Simulation summary

Pb4Cd2SnTe7 (R3m) by MACE-MPA-0 (machine-learned potential) => unit cell volume (hexagonal axes) 1386 Å³, number of formula units Z 3, volume per atom 32.99 Å³